1. Rb2Pt (Fm-3m): r2SCAN+rVV10 crystal density 5.19 g/cm^3, cohesive energy 2.55 eV per atom
2. WSe4 (Cm): r2SCAN+D4 crystal density 6.84 g/cm^3, decomposition energy (negative if stable) 51 meV per atom
3. BaBiF6 (C2): DD-RSH-CAM with spin-orbit coupling theoretical band gap 4.2 eV
4. CaFeO(AsO4) (C2/c): DFT (r2SCAN) theoretical smallest direct gap 1.22 eV
5. Ba2CuS2Br2 (I4/mmm): r2SCAN+rVV10 cell volume per atom 27 Å^3/atom
6. In3Te2Se (C2/m): DFT (r2SCAN) formation energy per atom -0.5 eV per atom
7. alpha-Sn (Fd-3m): DFT-LDA D(E) averaged from about 0.4 eV below to about 0.4 eV above EF 0.079 states/eV per atom
8. BaAgTeF (P4/nmm): r2SCAN+rVV10 cell volume per atom 24 Å^3/atom